Calculated properties

compound, symmetry, method, total magnetic moment [μB per formula unit]
R-Nb2O5, No. 12, r2SCAN, 0.00
SrCuAtO6, No. 149, r²SCAN+U, 0.00